First-principles data

With r²SCAN shifted to the HSE06 gap, we obtain for TbWB₄ in #55 (remark: 4f levels left out) a calculated onset above band gap of 0.18 eV, an onset of direct absorption at 10 per μm of 0.94 eV, a direct absorption at 589 nm of 54 per μm and an efficiency of an ideal solar cell 0.5 μm thick by direct absorption of 7.8 %. Calculations on Ir(SH)S in P21/m with r²SCAN+rVV10 shifted to the HSE06 gap yield a calculated onset above band gap of 0.24 eV, an onset of direct absorption at 10 per μm of 2.97 eV, a direct absorption at 589 nm of 0.00 per μm and an efficiency of an ideal solar cell 0.5 μm thick by direct absorption of 10.6 %. With r²SCAN+rVV10 shifted to the HSE06 gap, we obtain for LiAuBr4 in P21/c a calculated onset above band gap of 0.17 eV, an onset of direct absorption at 10 per μm of 2.41 eV, a direct absorption at 589 nm of 2.6 per μm and an efficiency of an ideal solar cell 0.5 μm thick by direct absorption of 20.3 %. With r²SCAN shifted to the HSE06 gap, we obtain for K2PdF5 in P4/mmm a calculated onset above band gap of 0.01 eV, an onset of direct absorption at 10 per μm of 2.83 eV, a direct absorption at 589 nm of 0.00 per μm and an efficiency of an ideal solar cell 0.5 μm thick by direct absorption of 6.8 %. Calculations on CsInBiH in #156 with r²SCAN+rVV10 shifted to the HSE06 gap yield a calculated onset above band gap of 0.01 eV, a direct absorption at 589 nm of 13 per μm and an efficiency of an ideal solar cell 0.5 μm thick by direct absorption of 12.5 %. With r²SCAN shifted to the HSE06 gap, we obtain for Ba₃AlN₃ in #14 a calculated onset above band gap of 0.12 eV, an onset of direct absorption at 10 per μm of 2.79 eV, a direct absorption at 589 nm of 0.00 per μm and an efficiency of an ideal solar cell 0.5 μm thick by direct absorption of 15.5 %. With r²SCAN+rVV10 shifted to the HSE06 gap, we obtain for Rb₇O₂I₃ in #65 a calculated onset above band gap of 0.34 eV, an onset of direct absorption at 10 per μm of 4.63 eV, a direct absorption at 589 nm of 0.52 per μm and an efficiency of an ideal solar cell 0.5 μm thick by direct absorption of 14.6 %. Calculations on C₁₅H₁₆INO in #2 with r²SCAN+rVV10 shifted to the HSE06 gap yield a calculated onset above band gap of 0.07 eV, an onset of direct absorption at 10 per μm of 2.57 eV, a direct absorption at 589 nm of 0.00 per μm and an efficiency of an ideal solar cell 0.5 μm thick by direct absorption of 12.2 %. With r²SCAN+rVV10 shifted to the HSE06 gap, we obtain for CrAsS4 in C2/m a calculated onset above band gap of 0.09 eV, an onset of direct absorption at 10 per μm of 1.59 eV, a direct absorption at 589 nm of 33 per μm and an efficiency of an ideal solar cell 0.5 μm thick by direct absorption of 18.9 %. With r²SCAN+U shifted to the HSE06 gap, we obtain for Fe17O18 in P-1 a calculated onset above band gap of 0.01 eV, an onset of direct absorption at 10 per μm of 2.01 eV and an efficiency of an ideal solar cell 0.5 μm thick by direct absorption of 20.6 %. With r²SCAN+rVV10 shifted to the HSE06 gap, we obtain for Na₅AuSb₂ in #166 a calculated onset above band gap of 0.88 eV, an onset of direct absorption at 10 per μm of 1.84 eV and an efficiency of an ideal solar cell 0.5 μm thick by direct absorption of 9.9 %. Calculations on Zn₃Se₂S in #9 with r²SCAN shifted to the HSE06 gap yield a calculated onset above band gap of 0.04 eV, an onset of direct absorption at 10 per μm of 3.93 eV, a direct absorption at 589 nm of 0.00 per μm and an efficiency of an ideal solar cell 0.5 μm thick by direct absorption of 8.2 %. Calculations on K₂Ca₂SbP in #99 with r²SCAN+rVV10 shifted to the HSE06 gap yield a calculated onset above band gap of 0.11 eV, an onset of direct absorption at 10 per μm of 2.73 eV, a direct absorption at 589 nm of 0.00 per μm and an efficiency of an ideal solar cell 0.5 μm thick by direct absorption of 15.7 %. Calculations on Ca3BiP in P21/m with r²SCAN+rVV10 shifted to the HSE06 gap yield a calculated onset above band gap of 0.46 eV, an onset of direct absorption at 10 per μm of 1.97 eV, a direct absorption at 589 nm of 15 per μm and an efficiency of an ideal solar cell 0.5 μm thick by direct absorption of 19.2 %. Calculations on Li₃Np₂TiS₆ in #12 with r²SCAN shifted to the HSE06 gap yield a calculated onset above band gap of 0.20 eV, an onset of direct absorption at 10 per μm of 1.29 eV and an efficiency of an ideal solar cell 0.5 μm thick by direct absorption of 26.3 %. With r²SCAN shifted to the HSE06 gap, we obtain for Li3Ce2US6 in C2/m a calculated onset above band gap of 0.00 eV, an onset of direct absorption at 10 per μm of 1.12 eV, a direct absorption at 589 nm of 8.9 per μm and an efficiency of an ideal solar cell 0.5 μm thick by direct absorption of 30.8 %.